According to r²SCAN, MnGa2N3 (space group Cmc21, orthorhombic) has a mass density of 5.65 g/cc, an energy above the convex hull of competing phases of 156 meV atom⁻¹, a cohesive energy (E_coh) of 4.35 eV/atom and a density of states at the Fermi energy of 0.13 per eV per atom.
According to WC, fluorite-type AuGa2 (constrained to the AuAl2 lattice) has an average DOS within approximately ±0.2 eV of the Fermi level of 0.287 states/eV per atom and an average band velocity magnitude at E_F of 11.44 10⁵ m/s.
At the PBE+D3(BJ) level, LiOH (space group P21/m) shows an ε(0) of 17.9.
According to PET-OMAD-S+D3(BJ) (machine-learned potential), NaCaAs (space group P4/nmm) has a V/N of 27.4 Å³/atom.
At the PBEsol level, Ga7As6Sb (space group I-4m2) shows a calculated minimum direct energy gap of 0.160 eV.
According to r2SCAN, averaged at 300 K, BaCd2As2 (space group I4/mmm, tetragonal) has an average hole effective mass of 0.18 mₑ.
According to r²SCAN, Na3Ti2Si2O8(PO4) (space group Cc, monoclinic) has a heat of formation of -2.85 eV/atom.
According to r²SCAN, SrMg4Sb2Te2 (space group R-3m, rhombohedral) has an electron effective mass m* of 0.38 mₑ.